Computed values

V4Rh4Ir5 (I4/m) / DFT (r2SCAN) / average interband ε₂ between 800 and 2500 nm 75
RuZn2 (I41/amd) / DFT (r2SCAN) / average interband ε₂ between 800 and 2500 nm 27